DFT results

compound	symmetry	system	method	remark	result
V5Ge	Cmmm	(010) surface, 18.4 Å film	PBEsol	-	WF 5.01 eV
MoO3-II	P21/m	-	r2SCAN+rVV10 and r2SCAN	-	α_e 1.98; E_b (electron polaron) 165 meV; polaron effective mass m*_p (electron) 2.0 m_0; hole polaron coupling constant (Froehlich alpha) 2.53; hole polaron binding energy 213 meV; m* (hole polaron) 3.7 m_0
Sc5MnPt6	Immm	-	r2SCAN	-	mean atoms-in-molecules (AIM) basin volume for Sc 9.9 Å^3; mean atoms-in-molecules (AIM) basin volume for Mn 12.0 Å^3; mean atoms-in-molecules (AIM) basin volume for Pt 24.4 Å^3
Fe3Rh4	I4/mmm	-	r2SCAN	-	net spin moment 1.96 Bohr magnetons per atom
trigonal Al1 O6 Sb1 Sn1	No. 163	substitutional Nb impurity at the Sn site (Nb_Sn)	r2SCAN with HSE06 band edges	further charges may be stable	ZPL energy for hole capture by the 0 charge state 3.06 eV; relaxation energy for hole capture in charge state 0 0.79 eV; mean phonon energy ħω for hole capture at q = 0 91 meV; S (Huang–Rhys, lower bound) for h⁺ capture at q = 0 8.7; classical activation energy for non-radiative capture of a hole by the defect with charge 0 1.62 eV; luminescence band maximum for radiative capture of a hole by the defect with charge 0 2.26 eV
CsTl6Bi2	P4/mmm	-	r2SCAN+rVV10	-	average QTAIM charge of Cs 0.70 e; average QTAIM charge of Tl 0.02 e; average QTAIM charge of Bi -0.42 e
amorphous Ge30As7S35Te28	-	-	r2SCAN	a learned potential made the glass	total dielectric constant (electronic + ionic) 12.716
MnPd4	I4/m	-	r2SCAN	-	phonon free energy F_ph(50 K) 26 meV/atom; phonon free energy F_ph(100 K) 22 meV/atom; phonon free energy F_ph(200 K) 1 meV/atom; phonon free energy F_ph(298 K) -31 meV/atom; phonon free energy F_ph(600 K) -173 meV/atom; phonon free energy F_ph(1000 K) -421 meV/atom
monoclinic CdC5ONH5Cl2	No. 15	-	r2SCAN+rVV10	-	formation energy relative to the convex hull 171 meV/atom; cohesive energy 4.59 eV per atom; ρ 2.47 g/cm3
hexagonal C(0001) on top of cubic CuI(110)	-	-	r2SCAN+rVV10	-	shortest distance across the interface 3.67 Å; interfacial dipole -0.11 eV
Fm-3m KBr(100) on Pc Ag2ZnSiS4(010), fit 2	-	-	r2SCAN+rVV10	-	W_sep 0.277 J/m²; shortest distance across the interface 2.49 Å; interfacial dipole -1.01 eV
orthorhombic Cu1 Eu1 S2 Sc1 Se1	No. 63	-	r2SCAN	-	electron m* (∥ a) 0.57 m_0; effective electron mass in the c direction 1.5 m_0; electron effective mass along b 2.6 m_0